CsAuCaTe2 in Cmme, no. 67 was studied in r²SCAN, where its volume of the unit cell equals 805.7 Å³ and its number of atoms in the cell equals 20. Pt in Fm-3m was studied in PBE, where its volume of the unit cell equals 62.67 Å³ and its number of atoms in the cell equals 4. Within SCAN+rVV10, wurtzite manganous oxide (remark: not the ground state) is found to have a volume of the unit cell of 53.70 Å³, a number of formula units Z of 2 and a volume per atom of 13.43 Å³. hexagonal close-packed aluminium was studied in PBE, where its volume of the unit cell equals 33.13 Å³ and its number of atoms in the cell equals 2. Within PET-OMAD-S (machine-learned potential), GeSi6C7 in R3m, no. 160 is found to have a volume of the unit cell (hexagonal axes, Z = 3) of 443.7 Å³. Within HSE06, zinc aluminum telluride in Ama2, no. 40 is found to have a volume of the unit cell (28 atoms) of 871.9 Å³ and a volume per atom of 31.14 Å³. Within HSE06, BaSiSe3 in C2/m, no. 12 is found to have a volume of the unit cell of 588.9 Å³ and a number of atoms in the cell of 20. layered lithium cobaltate in R-3m, no. 166 was studied in PBEsol, where its volume of the unit cell (hexagonal axes) equals 94.80 Å³, its number of formula units Z equals 3 and its volume per atom equals 7.900 Å³. La2CrVO6 in P21/c, no. 14 was studied in r²SCAN, where its volume of the unit cell equals 238.0 Å³, its number of formula units Z equals 2 and its volume per atom equals 11.90 Å³. Within HSE06, Cs24Cr7NbO28 in P1, no. 1 is found to have a volume of the unit cell of 1451 Å³ and a number of atoms in the cell of 60. Within PBEsol, kesterite CZGeS is found to have a volume of the unit cell (Z = 2) of 291.0 Å³ and a volume per atom of 18.19 Å³. Within SevenNet-l3i5 (machine-learned potential), HgZnSSe in R3m, no. 160 is found to have a volume of the unit cell (hexagonal axes) of 303.7 Å³ and a number of formula units Z of 3. Ruddlesden-Popper distrontium titanate was studied in HSE06, where its volume of the unit cell equals 189.0 Å³ and its number of formula units Z equals 2. In2GaAlO4 in I-4 was studied in r²SCAN, where its volume of the unit cell (16 atoms) equals 245.5 Å³. tetragonal barium iron arsenide was studied in PBE, where its volume of the unit cell (Z = 2) equals 201.7 Å³ and its volume per atom equals 20.17 Å³. Within PBE, Sr2CdHg in Fm-3m, no. 225 is found to have a volume of the unit cell of 528.6 Å³ and a number of formula units Z of 4. Sb2S in Cmce was studied in PBEsol, where its volume of the unit cell (Z = 8) equals 591.5 Å³ and its volume per atom equals 24.65 Å³. Mg2NbNiB4 in R-3m, no. 166 was studied in r²SCAN, where its volume of the unit cell (hexagonal axes) equals 261.6 Å³, its number of atoms in the cell equals 24 and its volume per atom equals 10.90 Å³. Within r2SCAN+rVV10, Rb2CrF6 in P63mc is found to have a volume of the unit cell of 281.0 Å³ and a number of formula units Z of 2. CoV2O6·2H2O in Pnma, no. 62 was studied in r2SCAN+U, where its volume of the unit cell (Z = 4) equals 705.0 Å³ and its volume per atom equals 11.75 Å³. Ni2GaAl3O8 in P4122, no. 91 was studied in r²SCAN, where its volume of the unit cell equals 528.1 Å³ and its number of formula units Z equals 4. Al3TiN4 in Pm-3m, no. 221 was studied in PBEsol, where its volume of the unit cell equals 69.12 Å³, its number of atoms in the cell equals 8 and its volume per atom equals 8.640 Å³. SiGeS4 in I41/a, no. 88 was studied in rVV10, where its volume of the unit cell equals 528.4 Å³ and its number of atoms in the cell equals 24. Within r²SCAN, TiTa2Se4 in C2/m, no. 12 is found to have a volume of the unit cell of 279.2 Å³ and a number of formula units Z of 2. ZrIn2Si in I4/mmm was studied in r²SCAN, where its volume of the unit cell (Z = 2) equals 161.4 Å³ and its volume per atom equals 20.17 Å³. wurtzite zinc(II) sulfide in P63mc, no. 186 was studied in r²SCAN, where its volume of the unit cell (Z = 2) equals 77.72 Å³ and its volume per atom equals 19.43 Å³. Within SevenNet-l3i5 (machine-learned potential), X2-Y2SiO5 in C2/c is found to have a volume of the unit cell (Z = 8) of 889.8 Å³. Within SevenNet-0 (machine-learned potential), TbOF in P4/nmm is found to have a volume of the unit cell of 72.95 Å³, a number of atoms in the cell of 6 and a volume per atom of 12.16 Å³. InAl3As3P in Pm, no. 6 was studied in LDA, where its volume of the unit cell equals 182.7 Å³ and its number of formula units Z equals 1. Within r²SCAN, ThAuSi in I41md, no. 109 is found to have a volume of the unit cell (12 atoms) of 267.2 Å³ and a volume per atom of 22.27 Å³. MnRh2WO8 in Cmmm, no. 65 was studied in PET-OMat-S (machine-learned potential), where its volume of the unit cell (24 atoms) equals 268.5 Å³ and its volume per atom equals 11.19 Å³. Within SevenNet-0 (machine-learned potential), CaPt2In in P63/mmc, no. 194 is found to have a volume of the unit cell of 167.3 Å³ and a number of formula units Z of 2.